Computed values

compound; symmetry; case; method; result
Y2MgCu3; P-3m1; -; r²SCAN; "width of the photon-energy range with hyperbolic dispersion 0.00 eV; average imaginary part of the interband relative permittivity (800–2500 nm) 33"
ZnSb₂F₁₂; P1̄; -; r2SCAN+rVV10; "stiffness coefficient c45 0.1 GPa; stiffness coefficient c46 -0.8 GPa; stiffness coefficient c56 -4.6 GPa"
Zr₂FePd₉; P4/mmm; -; r²SCAN; "shortest Fe–Pd distance 2.75 angstrom; shortest Pd–Pd distance 2.75 angstrom; shortest Zr–Pd distance 2.78 angstrom"
C8H3NOS2; P21/c; -; r2SCAN+rVV10; "C 2p electron count per atom (filled states) 2.6; VBM-referenced center of mass of the occupied C 2p partial DOS -5.39 eV; H 1s electron count per atom (filled states) 0.7; VBM-referenced center of mass of the occupied H 1s partial DOS -6.08 eV; O 2p electron count per atom (filled states) 4.5; VBM-referenced center of mass of the occupied O 2p partial DOS -4.18 eV"
Ca₂RhSnGe; C2/m; -; r²SCAN; "Rh 4d electron count per atom (filled states) 8.5; mean energy of the filled rhodium 4d states measured from the Fermi level -2.52 eV; Sn 5s electron count per atom (filled states) 1.6; mean energy of the filled tin 5s states measured from the Fermi level -7.31 eV; Sn 5p electron count per atom (filled states) 3.7; mean energy of the filled tin 5p states measured from the Fermi level -1.88 eV"
CuInSn2; P4/mmm; -; HSEsol; DOS within ~0.4 eV of E_F 0.345 states/eV per atom
YF₃; P3̄c1; -; r²SCAN; bulk modulus B_0 137 GPa
TaMn₂ Laves phase; -; -; r²SCAN; "one-dimensional rms displacement of Ta atoms at 298 K 0.059 angstrom; one-dimensional rms displacement of Mn atoms at 298 K 0.063 angstrom"
ZrTi₃Sb₂P₂; P3m1; neutral Ti vacancy (site 2 of 3), 32-atom cell; MS-PBEl; DOS within ~0.4 eV of E_F 0.522 states/eV per atom
Al₇P₄As₂Sb; R3m; -; PBEsol; "VRH shear modulus G 38.69 GPa; Hill-averaged Young's modulus 99.11 GPa; elastic modulus C11 132.1 GPa; elastic modulus C12 49.86 GPa; elastic modulus C13 41.55 GPa; elastic modulus C33 148.3 GPa"
Ag4Zn3Ga; P4/mmm; -; r²SCAN; maximum ρλ over the transport axes 11.9 ×10⁻¹⁶ Ω m²
MnZrSe₄; C2/m; -; r2SCAN+rVV10; "d ln M/d ln V 0.20; hydrostatic bulk modulus 27.2 GPa"